Simulation summary

CMoN2Nb2 (Amm2, #38) | PBEsol | unit-cell volume (12 atoms) 126.0 Å³ | volume per atom 10.50 Å³
TlPO3 (P-421c) | r2SCAN+rVV10 | unit-cell volume (Z = 8) 654.8 Å³
KLiS (F-43m, #216) | vdW-DF2 | unit-cell volume (12 atoms) 326.8 Å³ | volume per atom 27.23 Å³
Au3CsK2 (P4/mmm, #123) | r2SCAN | unit-cell volume 197.0 Å³ | number of atoms in the cell 6
CsTaF6 (Fm-3m) | PET-MAD-S 1.6 (machine-learned potential) | unit-cell volume 937.9 Å³ | number of formula units Z 4
Cu4HfSc (P4/mmm, #123) | r2SCAN+SOC | unit-cell volume 89.02 Å³ | number of atoms in the cell 6
Ge2NiRu (Pmc21, #26) | PET-OMat-S (machine-learned potential) | unit-cell volume 114.7 Å³ | number of formula units Z 2
ZrNiGe (Pnma) | MACE-MPA-0 (machine-learned potential) | unit-cell volume (Z = 4) 190.5 Å³
NbZrTa2Ge2 (I4mm) | HSE06 | unit-cell volume 214.2 Å³ | number of formula units Z 2
C16H4Cl4Bi4 (P-1, #2) | rVV10 | unit-cell volume 473.9 Å³ | number of atoms in the cell 28
GdHO (Pnma, #62) | r2SCAN | unit-cell volume 157.8 Å³ | number of formula units Z 4
Fe5Pt4 (I4/mmm, #139) | r2SCAN | unit-cell volume (18 atoms) 248.0 Å³ | volume per atom 13.78 Å³
H4NiTl2 (I4/mmm, #139) | PBEsol | unit-cell volume 181.5 Å³ | number of atoms in the cell 14
orthorhombic InS (Pnnm, #58) | r2SCAN+rVV10 | unit-cell volume 189.4 Å³ | number of atoms in the cell 8
GaNi3Si2Ti3 (P-62m, #189) | r2SCAN | unit-cell volume 119.2 Å³ | number of atoms in the cell 9
AlIn2N3 (P3m1, #156) | PBEsol | unit-cell volume 82.61 Å³ | number of formula units Z 1
Mo4S3Te5 (Pm, #6) | rev-vdW-DF2 | unit-cell volume 273.0 Å³ | number of formula units Z 1
Nb5SiZn2 (I4/mcm, #140) | r2SCAN | unit-cell volume (Z = 4) 523.5 Å³
Ge4Se3S (Pmn21) | r2SCAN | unit-cell volume (16 atoms) 369.3 Å³ | volume per atom 23.08 Å³
BeSiTe4Tl2 (I-42m, #121) | r2SCAN+rVV10 | unit-cell volume (Z = 2) 467.7 Å³
IrSi2V2 (P4/mbm, #127) | r2SCAN | unit-cell volume (10 atoms) 138.0 Å³
LiW3O9 (P-3m1) | r2SCAN | unit-cell volume 166.5 Å³ | number of atoms in the cell 13
Al4Ga2LaPd (P4/mmm, #123) | HSE06 | unit-cell volume 151.3 Å³ | number of formula units Z 1
As4BGa2In (Pmm2, #25) | r2SCAN | unit-cell volume 172.8 Å³ | number of formula units Z 1